When W-site Ta in amorphous O0.75W0.25 (site average) is calculated with HSE06 (remark: this method missed its lab check; a learned potential made the glass), the ε_vert(0→-1) − E_VBM is 3.03 eV and the 0 → -1 charge transition level below the conduction band bottom, atoms fixed in the relaxed structure of charge state 0 is 0.74 eV.
We ran HSE06 on Si-site Ge in amorphous O0.4545Hf0.1818Si0.1818N0.1818 (site average) (remark: this method missed its lab check in oxides; a learned potential made the glass) and found that its ε_vert(-1→0) − E_VBM is 1.60 eV, its -1 → 0 charge transition level below the conduction band bottom, atoms fixed in the relaxed structure of charge state -1 is 2.83 eV, its ε_vert(-1→-2) − E_VBM is 4.17 eV, its -1 → -2 charge transition level below the conduction band bottom, atoms fixed in the relaxed structure of charge state -1 is 0.29 eV, its ε_vert(-2→-1) − E_VBM is 1.39 eV and its -2 → -1 charge transition level below the conduction band bottom, atoms fixed in the relaxed structure of charge state -2 is 2.95 eV.
We ran HSE06 on Si-site Ce in amorphous O0.5556Na0.2222Si0.2222 (site average) (remark: this method missed its lab check; a learned potential made the glass; HSE06 spreads holes too much in silica) and found that its ε_vert(0→-1) − E_VBM is 4.63 eV, its 0 → -1 charge transition level below the conduction band bottom, atoms fixed in the relaxed structure of charge state 0 is 0.54 eV, its ε_vert(-1→0) − E_VBM is 1.54 eV and its -1 → 0 charge transition level below the conduction band bottom, atoms fixed in the relaxed structure of charge state -1 is 3.71 eV.
We ran HSE06 on Si-site Mn in amorphous O0.6667Si0.3333 (site average) (remark: this method missed its lab check; a learned potential made the glass; HSE06 spreads holes too much in silica) and found that its ε_vert(-2→-1) − E_VBM is 4.31 eV and its -2 → -1 charge transition level below the conduction band bottom, atoms fixed in the relaxed structure of charge state -2 is 3.19 eV.
When Zr-site Pt in amorphous O0.6667Zr0.3333 (site average) is calculated with HSE06 (remark: this method missed its lab check; a learned potential made the glass; only 1 of 6 sites gave a value), the ε_vert(-2→-3) − E_VBM is 5.56 eV and the -2 → -3 charge transition level below the conduction band bottom, atoms fixed in the relaxed structure of charge state -2 is -0.42 eV.
We ran HSE06 on Si-site Te in amorphous O0.4545Si0.3636N0.1818 (site average) (remark: this method missed its lab check in oxides; a learned potential made the glass; HSE06 spreads holes too much in silica; only 3 of 6 sites gave a value) and found that its ε_vert(+1→0) − E_VBM is 1.81 eV and its +1 → 0 charge transition level below the conduction band bottom, atoms fixed in the relaxed structure of charge state +1 is 3.85 eV.
When an O-site vacancy in amorphous O0.6La0.4 (site average) is calculated with HSE06 (remark: this method missed its lab check; a learned potential made the glass), the ε_vert(+1→+2) − E_VBM is 2.63 eV, the +1 → +2 charge transition level below the conduction band bottom, atoms fixed in the relaxed structure of charge state +1 is 2.13 eV, the ε_vert(+1→0) − E_VBM is 4.60 eV, the +1 → 0 charge transition level below the conduction band bottom, atoms fixed in the relaxed structure of charge state +1 is 0.18 eV, the ε_vert(0→+1) − E_VBM is 3.36 eV and the 0 → +1 charge transition level below the conduction band bottom, atoms fixed in the relaxed structure of charge state 0 is 1.40 eV.
When O-site C in amorphous O0.6667Zr0.1667Si0.1667 (site average) is calculated with HSE06 (remark: this method missed its lab check; a learned potential made the glass), the ε_vert(+2→+1) − E_VBM is 4.26 eV, the +2 → +1 charge transition level below the conduction band bottom, atoms fixed in the relaxed structure of charge state +2 is 1.33 eV, the ε_vert(+1→+2) − E_VBM is 1.22 eV, the +1 → +2 charge transition level below the conduction band bottom, atoms fixed in the relaxed structure of charge state +1 is 4.35 eV, the ε_vert(+1→0) − E_VBM is 4.76 eV and the +1 → 0 charge transition level below the conduction band bottom, atoms fixed in the relaxed structure of charge state +1 is 0.81 eV.
When Si-site W in amorphous Si0.4N0.4O0.2 (site average) is calculated with HSE06 (remark: this method missed its lab check in oxides; a learned potential made the glass; often inside a band), the ε_vert(+1→+2) − E_VBM is -0.43 eV and the +1 → +2 charge transition level below the conduction band bottom, atoms fixed in the relaxed structure of charge state +1 is 5.12 eV.
We ran HSE06 on Al-site Be in amorphous O0.6Al0.4 (site average) (remark: this method missed its lab check; a learned potential made the glass; only 3 of 6 sites gave a value) and found that its ε_vert(0→-1) − E_VBM is 2.49 eV and its 0 → -1 charge transition level below the conduction band bottom, atoms fixed in the relaxed structure of charge state 0 is 2.93 eV.